At the r2SCAN + SOC level, Na3AgO2 in Ibam shows a undoped carriers of each sign (900 K) of 7.8e+15 per cm³.
At the r2SCAN meta-GGA level, Ca5Ag4Zn in P4/mmm, tetragonal shows a resistivity times mean free path along worst axis of 11.7 ×10⁻¹⁶ Ω m².